First-principles data

Calculations on RuZn2Si (space group P63/mmc) with r2SCAN meta-GGA yield a unit cell volume of 116.7 Å³ and a number of formula units Z of 2.
Calculations on C16H2O6N16Se18S2 (space group P-1, triclinic) with r2SCAN+D4 yield a unit-cell volume (Z = 1) of 1070 Å³ and a volume per atom of 17.84 Å³.
With r2SCAN meta-GGA, we obtain for MgPdSi (space group Pnma) a volume of the unit cell of 193.0 Å³ and a number of formula units Z of 4.
Calculations on ErBe2Si2 (space group I4/mmm, tetragonal) with r2SCAN meta-GGA yield a volume of the conventional unit cell (10 atoms) of 144.5 Å³ and a volume per atom of 14.45 Å³.
Calculations on SnMgO2 (space group P21/m, monoclinic) with DFT (PBEsol) yield a cell volume (Z = 2) of 127.2 Å³.
Calculations on Cs2MgGeS4 (space group I-42m, tetragonal) with B1WC yield a unit cell volume of 443.3 Å³, a number of atoms in the cell of 16 and a volume per atom of 27.71 Å³.
With SevenNet-0 (machine-learned potential), we obtain for VPb3 (space group Pm-3n, cubic) a unit-cell volume of 214.4 Å³ and a number of formula units Z of 2.
With r2SCAN+U, we obtain for Lu2NiO4 (space group P-1, triclinic) a volume of the conventional unit cell (Z = 3) of 265.4 Å³ and a volume per atom of 12.64 Å³.
Calculations on vacancy-ordered double perovskite caesium hexachloroplatinate (space group Fm-3m, cubic) with PET-OMat-S (machine-learned potential) yield a conventional cell volume (Z = 4) of 1185 Å³.
With DFT (PBEsol), we obtain for Hf2NbC3 (space group I4/mmm, tetragonal) a cell volume V of 141.2 Å³, a number of formula units Z of 2 and a volume per atom of 11.77 Å³.
With HSE06 hybrid DFT, we obtain for Cu3NiO6 (space group R3, rhombohedral) a unit cell volume (hexagonal axes, Z = 6) of 555.0 Å³ and a volume per atom of 9.250 Å³.
Calculations on FrZnI3 (space group Cmc21, orthorhombic) with r2SCAN+rVV10 yield a unit-cell volume of 847.4 Å³ and a number of atoms in the cell of 20.
Calculations on SnGe4Te5 (space group Cm, monoclinic) with SevenNet-l3i5 (machine-learned potential) yield a unit cell volume of 588.8 Å³ and a number of formula units Z of 2.
Calculations on SrPCl (space group I4mm, tetragonal) with optB88-vdW yield a unit-cell volume (6 atoms) of 176.2 Å³.
With r2SCAN meta-GGA, we obtain for Mn2AsTe (space group P-6m2, hexagonal) a cell volume of 83.40 Å³ and a number of atoms in the cell of 4.
Calculations on ordered Rb1.5Na0.5AuBi (space group Pm, monoclinic) with PET-OMat-S+D3(BJ) (machine-learned potential) yield a unit cell volume of 279.7 Å³ and a number of atoms in the cell of 8.